Simulation summary

Na6PBi (P-6m2) by PET-OMAD-S (machine-learned potential) => unit-cell volume (8 atoms) 215.3 Å³, volume per atom 26.91 Å³
AuPt (P-6m2, #187) by DFT-PBEsol => unit-cell volume (Z = 1) 39.34 Å³, volume per atom 19.67 Å³
CsNa2VO4 (I-42m, #121) by optB88-vdW => cell volume 271.2 Å³, number of atoms in the cell 16
La2NiHfO6 (P2_1/c, #14) by r2SCAN+U+rVV10 => cell volume 259.2 Å³, number of formula units Z 2, volume per atom 12.96 Å³
Cs2Pb2O3 (I213) by DFT-PBEsol => unit cell volume (28 atoms) 738.4 Å³
CdZnSnO4 (Pmma, #51) by MACE-MPA-0+D3(BJ) (machine-learned potential) => unit-cell volume (Z = 2) 183.4 Å³, volume per atom 13.10 Å³
TiMnIrSn (F-43m, #216) by DFT-PBEsol => cell volume V 233.8 Å³, number of formula units Z 4
Mg3Ga2O6 (R3m) by MACE-MPA-0 (machine-learned potential) => cell volume V (hexagonal axes, Z = 3) 380.1 Å³, volume per atom 11.52 Å³
NaTlO2 (R-3m) by DFT-PBE => volume of the conventional unit cell (hexagonal axes, 12 atoms) 168.1 Å³
RbCaICl2 (Cmcm, #63) by r2SCAN+rVV10 => unit cell volume 654.0 Å³, number of formula units Z 4, volume per atom 32.70 Å³
half-Heusler TiNiSn (F-43m, #216) by DFT-PBEsol => unit cell volume 202.1 Å³, number of atoms in the cell 12
HfH (P-3m1, #164) by DFT (r2SCAN) => cell volume 49.08 Å³, number of atoms in the cell 4
ScAg2Ga2 (I4/mmm, #139) by PET-MAD-S 1.6 (machine-learned potential) => unit cell volume (10 atoms) 183.8 Å³
cubic BaTiO3 (Pm-3m) by DFT-PBEsol => volume of the unit cell (5 atoms) 63.25 Å³, volume per atom 12.65 Å³
Al3S4 (C2/m, #12) by MS0 => unit cell volume 246.3 Å³, number of atoms in the cell 14
AgTcF7 (P-1) by r2SCAN+rVV10 => conventional cell volume 250.4 Å³, number of formula units Z 2
Rb5I4Br (P-6m2, #187) by r2SCAN+rVV10 => volume of the unit cell 468.9 Å³, number of formula units Z 1
Rb2TlInH4 (Amm2, #38) by DFT (r2SCAN) => volume of the conventional unit cell 383.4 Å³, number of formula units Z 2, volume per atom 23.96 Å³
ordered HgS0.2Se0.8 (I4/mmm, #139) by DFT (r2SCAN) => conventional cell volume 465.8 Å³, number of atoms in the cell 20, volume per atom 23.29 Å³
Ni2PtI9 (P3, #143) by DFT-PBEsol => unit cell volume 366.9 Å³, number of atoms in the cell 12, volume per atom 30.58 Å³
InGaBAs3 (P3m1, #156) by PET-OMAD-S (machine-learned potential) => cell volume 127.8 Å³, number of atoms in the cell 6, volume per atom 21.31 Å³
Mo4Pt5Pd (P4/mmm, #123) by DFT-PBEsol => unit cell volume 148.8 Å³, number of atoms in the cell 10
Mg4Ga3 (P6_3/m, #176) by DFT (r2SCAN) => unit cell volume 271.7 Å³, number of formula units Z 2
ZrMoTe4 (P2/m) by r2SCAN+rVV10 => cell volume V 171.9 Å³, number of atoms in the cell 6, volume per atom 28.65 Å³
La3RhPd (P-1, #2) by DFT (r2SCAN) => volume of the conventional unit cell 290.2 Å³, number of atoms in the cell 10
Ba2PbTiO6 (Fm-3m, #225) by DFT-PBE => unit-cell volume 581.7 Å³, number of atoms in the cell 40
alarsite (AlAsO4) by DFT-PBEsol => cell volume V 250.1 Å³, number of atoms in the cell 18
CdCu3O4 (Pm, #6) by PET-OMat-S (machine-learned potential) => cell volume V 100.1 Å³, number of formula units Z 1, volume per atom 12.51 Å³
ThOS (P4/nmm) by DFT-PBE => conventional cell volume (Z = 2) 107.7 Å³
Mg2Y3In (P-3m1, #164) by DFT-PBEsol => cell volume V (Z = 1) 156.0 Å³, volume per atom 26.00 Å³
SiSeI2 (C2/m, #12) by rev-vdW-DF2 (remark: doubtful) => volume of the unit cell (16 atoms) 513.7 Å³, volume per atom 32.11 Å³
Mg2TlGa (F-43m, #216) by PBEsol+D3(BJ)-ATM => unit cell volume (16 atoms) 339.7 Å³